Simulation summary

Li2MoO4 (Pmn21) was studied in r2SCAN+rVV10, where its maximum electromechanical coupling coefficient k_t² equals 12.1 %, its maximum longitudinal piezoelectric strain coefficient equals 17.6 pC/N, its largest e$_{33}$ over all crystal orientations equals 0.54 C/m2, its highest e$_{31}$,f of a substrate-clamped film equals 0.44 C/m2, its highest longitudinal piezoelectric g constant equals 303.8 mV m/N and its (e$_{31}$,f²/ε)_max equals 3.6 GPa. barium zinc orthosilicate (BaZnSiO$_{4}$) (I$\bar{4}$, #82) was studied in r2SCAN meta-GGA, where its maximum electromechanical coupling coefficient k_t² equals 2.2 %, its maximum longitudinal piezoelectric strain coefficient equals 6.8 pC/N, its largest e$_{33}$ over all crystal orientations equals 0.45 C/m2, its highest longitudinal piezoelectric g constant equals 85.0 mV m/N, its hydrostatic piezoelectric coefficient d$_{h}$ equals 0.0 pC/N and its maximum shear piezoelectric coefficient equals 12.6 pC/N. Li$_{2}$WO$_{4}$·H$_{2}$O (P2$_{1}$, #4) was studied in r2SCAN meta-GGA, where its maximum electromechanical coupling coefficient k_t² equals 14.6 %, its maximum longitudinal piezoelectric strain coefficient equals 15.8 pC/N, its largest e$_{33}$ over all crystal orientations equals 0.58 C/m2, its highest e$_{31}$,f of a substrate-clamped film equals 0.35 C/m2, its highest longitudinal piezoelectric g constant equals 268.0 mV m/N and its (e$_{31}$,f²/ε)_max equals 2.7 GPa. weberite-type Sm$_{3}$NbO$_{7}$ (C222$_{1}$, #20) was studied in r2SCAN meta-GGA, where its maximum electromechanical coupling coefficient k_t² equals 0.1 %, its maximum longitudinal piezoelectric strain coefficient equals 1.7 pC/N, its largest e$_{33}$ over all crystal orientations equals 0.25 C/m2, its highest e$_{31}$,f of a substrate-clamped film equals 0.58 C/m2, its highest longitudinal piezoelectric g constant equals 6.7 mV m/N and its (e$_{31}$,f²/ε)_max equals 1.0 GPa. lithium calcium orthosilicate (Li$_{2}$CaSiO$_{4}$) (Pmc2$_{1}$, #26) was studied in r2SCAN meta-GGA, where its maximum electromechanical coupling coefficient k_t² equals 3.5 %, its maximum longitudinal piezoelectric strain coefficient equals 8.1 pC/N, its largest e$_{33}$ over all crystal orientations equals 0.66 C/m2, its highest e$_{31}$,f of a substrate-clamped film equals 1.32 C/m2, its highest longitudinal piezoelectric g constant equals 72.0 mV m/N and its (e$_{31}$,f²/ε)_max equals 16.1 GPa. Within r2SCAN+rVV10, NaZnP (P2$_{1}$3, #198) is found to have a maximum electromechanical coupling coefficient k_t² of 0.7 %, a maximum longitudinal piezoelectric strain coefficient of 4.8 pC/N, a largest e$_{33}$ over all crystal orientations of 0.26 C/m2, a highest longitudinal piezoelectric g constant of 42.5 mV m/N, a hydrostatic piezoelectric coefficient d$_{h}$ of 0.0 pC/N and a maximum shear piezoelectric coefficient of 8.3 pC/N. Within r2SCAN meta-GGA, sodium tetratungstate (Na$_{2}$W$_{4}$O$_{13}$) (C2, #5) is found to have a maximum electromechanical coupling coefficient k_t² of 48.0 %, a maximum longitudinal piezoelectric strain coefficient of 35.6 pC/N, a largest e$_{33}$ over all crystal orientations of 6.08 C/m2, a highest e$_{31}$,f of a substrate-clamped film of 2.38 C/m2, a highest longitudinal piezoelectric g constant of 85.2 mV m/N and a (e$_{31}$,f²/ε)_max of 15.4 GPa. Li$_{5}$H$_{4}$F (R3m, #160) was studied in r2SCAN meta-GGA, where its maximum electromechanical coupling coefficient k_t² equals 22.3 %, its maximum longitudinal piezoelectric strain coefficient equals 28.4 pC/N, its largest e$_{33}$ over all crystal orientations equals 0.85 C/m2, its highest e$_{31}$,f of a substrate-clamped film equals 0.75 C/m2, its highest longitudinal piezoelectric g constant equals 323.7 mV m/N and its (e$_{31}$,f²/ε)_max equals 8.0 GPa. Within r2SCAN meta-GGA, KIO3 (Pc) is found to have a maximum electromechanical coupling coefficient k_t² of 25.7 %, a maximum longitudinal piezoelectric strain coefficient of 24.7 pC/N, a largest e$_{33}$ over all crystal orientations of 0.98 C/m2, a highest e$_{31}$,f of a substrate-clamped film of 0.25 C/m2, a highest longitudinal piezoelectric g constant of 280.3 mV m/N and a (e$_{31}$,f²/ε)_max of 0.7 GPa. ZnICl (P3$_{1}$, #144) was studied in r2SCAN+rVV10, where its maximum electromechanical coupling coefficient k_t² equals 0.6 % and its largest e$_{33}$ over all crystal orientations equals 0.09 C/m2. Within r2SCAN meta-GGA, Li$_{3}$H$_{2}$F (Cmc2$_{1}$, #36) is found to have a maximum electromechanical coupling coefficient k_t² of 41.6 %, a maximum longitudinal piezoelectric strain coefficient of 101.2 pC/N, a largest e$_{33}$ over all crystal orientations of 1.19 C/m2, a highest e$_{31}$,f of a substrate-clamped film of 1.52 C/m2, a highest longitudinal piezoelectric g constant of 468.2 mV m/N and a (e$_{31}$,f²/ε)_max of 21.6 GPa. LiBaVO4 (I-4) was studied in r2SCAN meta-GGA, where its maximum electromechanical coupling coefficient k_t² equals 1.9 %, its maximum longitudinal piezoelectric strain coefficient equals 9.1 pC/N, its largest e$_{33}$ over all crystal orientations equals 0.36 C/m2, its highest e$_{31}$,f of a substrate-clamped film equals 0.50 C/m2, its highest longitudinal piezoelectric g constant equals 112.1 mV m/N and its (e$_{31}$,f²/ε)_max equals 3.2 GPa. Na3VO4 (Pmn21) was studied in r2SCAN meta-GGA, where its maximum electromechanical coupling coefficient k_t² equals 12.8 %, its maximum longitudinal piezoelectric strain coefficient equals 22.1 pC/N, its largest e$_{33}$ over all crystal orientations equals 0.65 C/m2, its highest e$_{31}$,f of a substrate-clamped film equals 0.74 C/m2, its highest longitudinal piezoelectric g constant equals 329.2 mV m/N and its (e$_{31}$,f²/ε)_max equals 10.3 GPa. Within r2SCAN meta-GGA, BaZn$_{2}$O$_{3}$ (Cmc2$_{1}$, #36) is found to have a maximum electromechanical coupling coefficient k_t² of 2.7 %, a maximum longitudinal piezoelectric strain coefficient of 10.6 pC/N, a largest e$_{33}$ over all crystal orientations of 0.65 C/m2, a highest e$_{31}$,f of a substrate-clamped film of 1.11 C/m2, a highest longitudinal piezoelectric g constant of 83.1 mV m/N and a (e$_{31}$,f²/ε)_max of 10.6 GPa.